We ran r2SCAN on Ag4Au4Te (I4/mmm, #139) and found that its states at the Fermi level per eV per atom of its element (Ag 4d) is 0.045, its states at the Fermi level per eV per atom of its element (Au 5d) is 0.088, its states at the Fermi level per eV per atom of its element (Te 5s) is 0.029 and its states at the Fermi level per eV per atom of its element (Te 5p) is 0.44.
When BaMo6Te6 (P-6, #174) is calculated with r2SCAN+rVV10, the states at the Fermi level per eV per atom of its element (Ba 5d) is 0.15, the states at the Fermi level per eV per atom of its element (Mo 4d) is 0.24, the states at the Fermi level per eV per atom of its element (Te 5s) is 0.001 and the states at the Fermi level per eV per atom of its element (Te 5p) is 0.046.
We ran r2SCAN on La4Rh2Sn (Cc, #9) and found that its states at the Fermi level per eV per atom of its element (La 5d) is 0.75, its states at the Fermi level per eV per atom of its element (La 4f) is 0.068, its states at the Fermi level per eV per atom of its element (Rh 4d) is 0.20, its states at the Fermi level per eV per atom of its element (Sn 5s) is 0.018 and its states at the Fermi level per eV per atom of its element (Sn 5p) is 0.35.
When MnCoGe (P-62m, #189) is calculated with r2SCAN, the states at the Fermi level per eV per atom of its element (Mn 3d) is 0.37, the states at the Fermi level per eV per atom of its element (Co 3d) is 0.56, the states at the Fermi level per eV per atom of its element (Ge 4s) is 0.039 and the states at the Fermi level per eV per atom of its element (Ge 4p) is 0.21.
We ran r2SCAN on Rb4NaF6 (R-3c, #167) and found that its states at the Fermi level per eV per atom of its element (F 2p) is 1.84.
We ran r2SCAN on ordered LiMg1.5Cd0.5Au (P-4m2, #115) and found that its states at the Fermi level per eV per atom of its element (Au 5d) is 0.041 and its states at the Fermi level per eV per atom of its element (Cd 4d) is 0.005.
When CaZr2Zn6 (P6/mmm, #191) is calculated with r2SCAN, the states at the Fermi level per eV per atom of its element (Ca 3d) is 0.47, the states at the Fermi level per eV per atom of its element (Zr 4d) is 0.82 and the states at the Fermi level per eV per atom of its element (Zn 3d) is 0.009.
We ran r2SCAN on Ba2Cu4Sb3As (P-4m2) and found that its states at the Fermi level per eV per atom of its element (Ba 5d) is 0.19, its states at the Fermi level per eV per atom of its element (Cu 3d) is 0.17, its states at the Fermi level per eV per atom of its element (Sb 5s) is 0.023, its states at the Fermi level per eV per atom of its element (Sb 5p) is 0.53, its states at the Fermi level per eV per atom of its element (As 4s) is 0.045 and its states at the Fermi level per eV per atom of its element (As 4p) is 0.47.
We ran r2SCAN on Sc2NiIr (P4/mmm, #123) and found that its states at the Fermi level per eV per atom of its element (Sc 3d) is 0.37, its states at the Fermi level per eV per atom of its element (Ni 3d) is 0.49 and its states at the Fermi level per eV per atom of its element (Ir 5d) is 0.27.
When Mo3Ni (Cmmm, #65) is calculated with r2SCAN, the states at the Fermi level per eV per atom of its element (Mo 4d) is 0.70 and the states at the Fermi level per eV per atom of its element (Ni 3d) is 0.96.
We ran r2SCAN on Ca2Ni3Sn2 (Pmma, #51) and found that its states at the Fermi level per eV per atom of its element (Ca 3d) is 0.26, its states at the Fermi level per eV per atom of its element (Ni 3d) is 0.68, its states at the Fermi level per eV per atom of its element (Sn 5s) is 0.017 and its states at the Fermi level per eV per atom of its element (Sn 5p) is 0.48.
When MgHf2Ga2 (P4/mbm) is calculated with r2SCAN, the states at the Fermi level per eV per atom of its element (Hf 5d) is 0.61, the states at the Fermi level per eV per atom of its element (Ga 4s) is 0.004 and the states at the Fermi level per eV per atom of its element (Ga 4p) is 0.16.
When RuRh5Ga6 (Immm, #71) is calculated with r2SCAN, the states at the Fermi level per eV per atom of its element (Ru 4d) is 0.26, the states at the Fermi level per eV per atom of its element (Rh 4d) is 0.21, the states at the Fermi level per eV per atom of its element (Ga 4s) is 0.035 and the states at the Fermi level per eV per atom of its element (Ga 4p) is 0.066.
When ScZr2Au3 (Cmmm) is calculated with r2SCAN, the states at the Fermi level per eV per atom of its element (Sc 3d) is 0.73, the states at the Fermi level per eV per atom of its element (Zr 4d) is 0.97 and the states at the Fermi level per eV per atom of its element (Au 5d) is 0.096.
We ran r2SCAN on CuPdS2 (Pmna) and found that its states at the Fermi level per eV per atom of its element (Cu 3d) is 0.34, its states at the Fermi level per eV per atom of its element (Pd 4d) is 0.12 and its states at the Fermi level per eV per atom of its element (S 3p) is 0.29.
When LaCo5Si3 (Cmcm, #63) is calculated with r2SCAN, the states at the Fermi level per eV per atom of its element (La 5d) is 0.36, the states at the Fermi level per eV per atom of its element (La 4f) is 0.048, the states at the Fermi level per eV per atom of its element (Co 3d) is 0.49 and the states at the Fermi level per eV per atom of its element (Si 3p) is 0.14.